Computed values

ZrTaC (Pmmn) | r2SCAN meta-GGA | elastic constant (C44): 56.3 GPa | elastic constant (C55): 67.0 GPa | elastic constant (C66): 116 GPa
HfTeS (C2/m) | r²SCAN+rVV10 | elastic constant (C46): 0.1 GPa
Sc$_{5}$Sb$_{2}$ (Cmcm) | r2SCAN meta-GGA | elastic constant (C44): 42.6 GPa | elastic constant (C55): 63.0 GPa | elastic constant (C66): 42.6 GPa
Y$_{2}$MoO$_{5}$ (Pnma) | r²SCAN+U | elastic constant (C44): 115 GPa | elastic constant (C55): 102 GPa | elastic constant (C66): 109 GPa
Ba2GaAsN (P21/m) | r²SCAN+rVV10 | elastic constant (C46): -0.6 GPa
Mg$_{3}$Zn$_{2}$Ga$_{4}$ (C2/m) | r2SCAN meta-GGA | elastic constant (C11): 98.0 GPa | elastic constant (C12): 47.7 GPa | elastic constant (C13): 47.5 GPa | elastic constant (C22): 132 GPa | elastic constant (C23): 33.0 GPa | elastic constant (C33): 87.8 GPa
Y$_{4}$TiSi$_{2}$O$_{9}$F$_{6}$ (Cmcm) | r2SCAN meta-GGA | elastic constant (C11): 275 GPa | elastic constant (C12): 70.7 GPa | elastic constant (C13): 76.6 GPa | elastic constant (C22): 238 GPa | elastic constant (C23): 81.7 GPa | elastic constant (C33): 270 GPa
W$_{2}$RhPt (Pmm2) | r2SCAN meta-GGA | elastic constant (C11): 615 GPa | elastic constant (C12): 171 GPa | elastic constant (C13): 175 GPa | elastic constant (C22): 626 GPa | elastic constant (C23): 202 GPa | elastic constant (C33): 548 GPa